r2SCAN+rVV10 with HSE06 band edges predicts that As on Ge's site in K2GeAs2 in Ibam (in the growth that favours it most) has a midgap formation energy of 0.92 eV.

r2SCAN with HSE06 band edges predicts that zirconium at the lutetium position in Lu4Hf3O12 in P-1 (most favourable growth environment for this defect, position 2i, (x, y, z) = (0.39, 0.7, 0.87)) (remark: further charges may be stable) has a midgap formation energy of -1.29 eV.

r2SCAN with HSE06 band edges predicts that a native silicon interstitial in chalcopyrite magnesium silicon diphosphide (optimal growth conditions for forming the defect) (remark: further charges may be stable) has a midgap formation energy of 3.34 eV.

r2SCAN+rVV10 with HSE06 band edges predicts that an oxygen vacancy in C6H2PO2F5 in P21 (at (0.26, 0.17, 0.03) on Wyckoff site 2a, growth optimized to form this defect) has a midgap formation energy of 1.59 eV.

r2SCAN with HSE06 band edges gives interstitial H in KTaP2O6(P2O7) in P212121 (in the growth that favours it most) a midgap formation energy of -0.10 eV.

r2SCAN with HSE06 band edges predicts that samarium at the praseodymium position in praseodymium oxytelluride (Pr2O2Te) in I4/mmm (optimal growth conditions for forming the defect) has a midgap formation energy of 0.10 eV.

r2SCAN+rVV10 with HSE06 band edges gives Sn on Ti's site in TiSnO3 in P21/m (in the growth that favours it most) (remark: further charges may be stable) a midgap formation energy of 0.68 eV.

r2SCAN with HSE06 band edges predicts that lithium at the magnesium position in orthorhombic magnesium germanium nitride in Pna21 (optimal growth conditions for forming the defect) (remark: further charges may be stable) has a midgap formation energy of 1.49 eV.

r2SCAN+rVV10 with HSE06 band edges predicts that bromine at the selenium position in barium hexaselenodiphosphate(IV) (Ba2P2Se6) in P21/c (4e site at (0.33, 0.52, 0.26), most favorable growth conditions for the defect) has a midgap formation energy of 1.29 eV.

r2SCAN with HSE06 band edges predicts that fluorine at the oxygen position in BaLa2O4 in Pnma (4c site at fractional coordinates (0.07, 0.25, 0.58), growth optimized for forming this defect) (remark: further charges may be stable) has a midgap formation energy of -1.19 eV.

r2SCAN+rVV10 with HSE06 band edges gives interstitial H in TlDySe2 in R-3m (in the growth that favours it most) a midgap formation energy of 1.40 eV.

r2SCAN with HSE06 band edges gives fluorine at the oxygen position in magnesium sulphate (MgSO4) in Pnma (4c site at fractional coordinates (0.12, 0.25, 0.77), growth optimized for forming this defect) a midgap formation energy of 1.35 eV.

r2SCAN with HSE06 band edges predicts that hydrogen at an interstitial site in ScGeSbO6 in P42nm (optimal growth conditions for forming the defect) (remark: further charges may be stable) has a midgap formation energy of 0.04 eV.

r2SCAN with HSE06 band edges gives zirconium at the yttrium position in trigonal yttrium oxide sulfide (optimal growth conditions for forming the defect) a midgap formation energy of -0.61 eV.

r2SCAN with HSE06 band edges gives F on Cl's site in matlockite-type SrClF in P4/nmm (in the growth that favours it most) a midgap formation energy of 0.67 eV.

r2SCAN with HSE06 band edges gives Sb on Pd's site in CuPdSbS3 in P212121 (in the growth that favours it most) (remark: further charges may be stable) a midgap formation energy of 1.01 eV.

r2SCAN with HSE06 band edges gives an oxygen vacancy in barium tellurite (BaTeO3) in P21/m (2e site at (0.85, 0.25, 0.89), most favorable growth conditions for the defect) a midgap formation energy of 1.03 eV.

r2SCAN with HSE06 band edges predicts that Y on Ca's site in Ca4LaO(BO3)3 in Cm (site 4b at 0 0.11 0, in the growth that favours it most) has a midgap formation energy of -0.62 eV.

r2SCAN+rVV10 with HSE06 band edges predicts that N on O's site in CuAsO4 in C2/m (site 4i at 0.44 0 0.14, in equilibrium with the phases into which the crystal would decompose) (remark: further charges may be stable) has a midgap formation energy of 2.98 eV.

r2SCAN with HSE06 band edges gives erbium at the zirconium position in Zr3SiO8 in I-42m (at (0, 0, 0) on Wyckoff site 2a, growth optimized to form this defect) a midgap formation energy of -0.37 eV.

r2SCAN with HSE06 band edges gives Mg on Ca's site in Ca2Sn in Pnma (site 4c at 0.16 0.25 0.57, in the growth that favours it most) a midgap formation energy of 0.18 eV.

r2SCAN with HSE06 band edges predicts that iron at the lithium position in lithium aluminum nitride (Li3AlN2) in Ia-3 (optimal growth conditions for forming the defect) has a midgap formation energy of 1.82 eV.

r2SCAN with HSE06 band edges predicts that selenium at the sulfur position in skutterudite Co2Ge3S3 in R-3 (at (0.05, 0.45, 0.1), Wyckoff 18f, defect E_form minimized over allowed chemical potentials) has a midgap formation energy of 0.08 eV.

r2SCAN with HSE06 band edges predicts that chlorine at the oxygen position in Na2HgO2 in I4/mmm (optimal growth conditions for forming the defect) has a midgap formation energy of 1.90 eV.

r2SCAN with HSE06 band edges gives Sn vacancy in Ga4SnS7 in Pc (in the growth that favours it most) (remark: further charges may be stable) a midgap formation energy of 0.70 eV.

r2SCAN with HSE06 band edges gives hydrogen at an interstitial site in Ruddlesden–Popper Nd2Ti2O5S2 (optimal growth conditions for forming the defect) a midgap formation energy of 0.85 eV.

r2SCAN with HSE06 band edges predicts that phosphorus at an interstitial site in ferroelectric lithium metatantalate (optimal growth conditions for forming the defect) has a midgap formation energy of -0.88 eV.

r2SCAN with HSE06 band edges predicts that gallium at the indium position in MgZrIrIn in F-43m (optimal growth conditions for forming the defect) has a midgap formation energy of 0.15 eV.

r2SCAN with HSE06 band edges predicts that a sulfur vacancy in ZnSc2S4 thiospinel (optimal growth conditions for forming the defect) (remark: further charges may be stable) has a midgap formation energy of 0.28 eV.

r2SCAN with HSE06 band edges gives aluminum at the silicon position in Tb3CuSiSe7 in P63 (optimal growth conditions for forming the defect) a midgap formation energy of -0.14 eV.

r2SCAN+rVV10 with HSE06 band edges predicts that fluorine at the tellurium position in ordered Mg0.5Cd0.5Te in Pmc21 (at (0, 0.16, 0.63) on Wyckoff site 2a, growth optimized to form this defect) has a midgap formation energy of 1.65 eV.

r2SCAN+rVV10 with HSE06 band edges gives Ru on Mo's site in 2H-MoS2 in P63/mmc (in the growth that favours it most) a midgap formation energy of 2.29 eV.